Calculated properties

crystal  space group  case  theory  result  experimental value
Si2GeSn  #25  biaxial ε∥ = +0.75%, (001) plane  LDA  volume per atom 23.6 Å³/atom  -
LiMgCd3P3  #8  -  r2SCAN, averaged at 300 K  direction-averaged hole mass 0.34 m0  -
Li5CoO4  #59  -  r2SCAN  volume per atom 9.5 Å³/atom  -
LiRuO3  #161  -  HSE06  calculated Eg^dir 1.87 eV; density 5.43 g/cm³  -
cesium hexafluorostannate  #164  -  r2SCAN  volume per atom 19.2 Å³/atom  -
Rb17Gd5O16  P21/m  -  r2SCAN  density 4.44 g/cm³; decomposition energy ΔEd (compound minus competing phases) 7 meV per atom; cohesive energy per atom 4.06 eV atom⁻¹  -
RbIn4Br5  #166  -  HSE06  calculated Eg^dir 2.08 eV  -
sodium tetrafluorobromate(III)  #140  -  r2SCAN, with polar phonons by Feynman's polaron  electron large-polaron effective mass 4.766 m0  -
fcc aluminum  -  neutral nitrogen interstitial defect, 27-atom simulation cell, with respect to the elemental phases  PBE  energy of formation -0.77 eV  -
LaOS  #64  -  HSE06  calculated Eg^dir 3.07 eV; density 5.33 g/cm³; decomposition energy ΔEd (compound minus competing phases) 3 meV per atom  -
FeCrO3  #161  -  r2SCAN+U  density 5.22 g/cm³; decomposition energy ΔEd (compound minus competing phases) 8 meV per atom  FeCrO3 (R-3c): density 5 g/cm³
TaTiSi  #156  -  PBE  density of electronic states g(E) within roughly 0.2 eV on either side of the Fermi level 0.861 states/eV per atom; mean Fermi speed 3.172 10⁵ m/s  -